DFT-PBEsol predicts that a neutral Se vacancy in Rb$_2$Sc$_2$Bi$_2$Se (rubidium scandium bismuth selenide) (space group I4/mmm, tetragonal) (supercell of 35 atoms) has a density of states within about 0.4 eV of the Fermi energy of 0.366 states/eV per atom. DFT (LDA) gives Hf2Ta3NbC6 (space group P-3m1) a density of states within about 0.4 eV of the Fermi energy of 0.294 states/eV per atom. mTASK gives Mg3Zn8Ga (space group Cm) a density of states within about 0.4 eV of the Fermi energy of 0.235 states/eV per atom. DFT-HSE06 predicts that a neutral Cu vacancy in CaYCu2Ge2 (space group P-3m1) (24-atom cell) has a density of states within about 0.4 eV of the Fermi energy of 0.356 states/eV per atom. MN15-L gives intermetallic CuRuAl$_2$ (space group P4/mmm, tetragonal) (m/n superlattice, m = 4, n = 4) a density of states within about 0.4 eV of the Fermi energy of 0.393 states/eV per atom. DFT-PBEsol gives PuAl3 (space group Pm-3m) (+1.5% biaxial strain in the (001) plane) a density of states within about 0.4 eV of the Fermi energy of 1.102 states/eV per atom, a largest normal-mode wavenumber at the simulation cell's Brillouin-zone center of 287.4 1/cm, a ΔE vs. the undeformed cell of 4.729 meV per atom and an average of the two in-plane principal stresses (tension taken as positive) of 2.554 GPa. DFT-r2SCAN predicts that a neutral Nb-on-Ta antisite in TaNb$_3$V$_2$C$_3$ (tantalum niobium vanadium carbide) (space group P3m1, trigonal) (supercell of 36 atoms) has a density of states within about 0.4 eV of the Fermi energy of 0.463 states/eV per atom. PBEsol+D3 gives C$_8$H$_6$N$_2$O$_2$Te$_4$ (space group P$\bar{1}$, triclinic) (at p = 1.5 GPa) a density of states within about 0.4 eV of the Fermi energy of 0.076 states/eV per atom. HISS gives FeCo2Ir2ZnGa2 (space group P4mm) (1 + 1 superlattice) a density of states within about 0.4 eV of the Fermi energy of 0.296 states/eV per atom, a spin polarization P close to the Fermi level of -26.75 % and a maximum atom-resolved spin moment of 3.453 μ_B. DFT-PBEsol gives intermetallic W$_6$PtAl (space group Pm$\bar{3}$, cubic) a density of states within about 0.4 eV of the Fermi energy of 0.489 states/eV per atom. DFT-PBEsol predicts that a neutral Co vacancy (next to 12 Co) in intermetallic Co$_3$Cu (space group P4/mmm, tetragonal) (supercell of 32 atoms) has a density of states within about 0.4 eV of the Fermi energy of 1.121 states/eV per atom, a spin polarization P close to the Fermi level of -65.69 %, a net spin magnetic moment per cell of 37.19 μ_B and a maximum atom-resolved spin moment of 1.709 μ_B. DFT-r2SCAN gives AuPb3 (space group I-42m) a density of states within about 0.4 eV of the Fermi energy of 0.465 states/eV per atom. HSEsol predicts that Hf substituting for Mo in γ-MoC (space group P-6m2) (1 in 18) has a density of states within about 0.4 eV of the Fermi energy of 0.210 states/eV per atom. DFT-HSE06 gives Nb$_2$W$_2$STe$_7$ (space group P3m1, trigonal) a density of states within about 0.4 eV of the Fermi energy of 0.378 states/eV per atom. DFT-HSE06 predicts that Au substituting for Pd in Ca3PdAg2 (space group P4/mmm) (1 in 4) has a density of states within about 0.4 eV of the Fermi energy of 0.477 states/eV per atom. DFT-HSE06 gives LaMn$_2$Ge$_2$N (space group Cmmm, orthorhombic) ((001) in-plane biaxial strain of +1%) (remark: doubtful: this method may have relaxed the cell to another structure than the given one) a density of states within about 0.4 eV of the Fermi energy of 0.308 states/eV per atom, a spin polarization P close to the Fermi level of 12.14 %, a maximum atom-resolved spin moment of 4.104 μ_B, a ΔE vs. the undeformed cell of -8.327 meV per atom and an average of the two in-plane principal stresses (tension taken as positive) of 0.914 GPa.